Within HSE06, RuSeS (P2$_1$3, cubic) is found to have a calculated bandgap of 1.44 eV.